DFT results

| Crystal | Space group | Functional | Mean Bader atomic volume of cesium [Å³] | Mean Bader atomic volume of lead [Å³] | Mean Bader atomic volume of scandium [Å³] | Mean Bader atomic volume of bromine [Å³] |
|---|---|---|---|---|---|---|
| CsPb2ScBr8 | P-1 | r2SCAN+rVV10 | 38.6 | 26.1 | 10.2 | 38.4 |